First-principles data

compound, space group, case, functional, remark, result
C3H9B3Cl9N3Si3, R3c, -, r2SCAN+rVV10, -, mean Bader charge (Si) 2.96 e; mean Bader charge (B) 2.22 e; mean Bader charge (C) -1.48 e; mean Bader charge (N) -1.91 e; mean Bader charge (H) 0.18 e; mean Bader charge (Cl) -0.77 e
Ca2 O1 P2 Sr2, I4/mmm, 300 K, r2SCAN meta-GGA, -, median free path (heat carriers) 44 nm; median speed (heat carriers) 3.3 km/s; median lifetime (heat carriers) 11 ps
Ni1 O6 Pt2, C2/c, -, r2SCAN+U, -, magnetic moment 0.00 μB/atom
Cu1 Rh1 S4 Sn1, Imma, -, r2SCAN meta-GGA, without LO-TO splitting, highest zone-center phonon 386 cm-1
beta-CoGa, -, -, r2SCAN meta-GGA, -, density 9.17 g/cm³; energy above competing phases -14 meV/atom; cohesive energy 3.95 eV/atom; states at Fermi level 0.31 per eV per atom
Ir1 La1 Mg1 O6, P312, -, r2SCAN meta-GGA, -, interband ε2 (3 eV) 2.7; interband ε2 (5 eV) 0.26
Ti2GeC MAX phase, P63/mmc, -, r2SCAN+D4, -, volume 13.2 Å³/atom
Sm11Rh4Hg9, Cmmm, -, r2SCAN meta-GGA, -, volume 24.5 Å³/atom
Zr3As4, I-43d, -, GGA-PBEsol, -, formation energy -1.01 eV/atom
Ag5 Ga2 Zn4, C2/m, -, r2SCAN meta-GGA, -, resistivity times mean free path along worst axis 13.0 ×10⁻¹⁶ Ω m²
Bi4 O11 V2, P-1, "vanadium monovacancy, at the allowed chemical potentials that minimize its formation energy", r2SCAN with HSE06 band edges, -, formation energy with Fermi level at valence band top (charge +1) 3.12 eV; formation energy with Fermi level at valence band top (charge 0) 3.93 eV; formation energy with Fermi level at valence band top (charge -1) 5.25 eV; formation energy with Fermi level at valence band top (charge -2) 6.64 eV; formation energy with Fermi level at valence band top (charge -4) 10.61 eV; formation energy with Fermi level at valence band top (charge -5) 11.73 eV
Al2 Mg2 S1 Se4, P-3m1, -, r2SCAN+rVV10, -, volume 22.5 Å³/atom